Fm-3m TaN(100) covered by I4/m Ti4O5(001) by r²SCAN+rVV10 => interface separation energy 1.78 J m-2, shortest nearest-neighbor distance across the interface 2.08 Å, CPD -1.11 eV
Fddd Ag2SeO4(001) covered by I4_1/amd Mo2N(001) by r²SCAN+rVV10 (remark: this method failed a lab check: work of separation) => interface separation energy 2.24 J m-2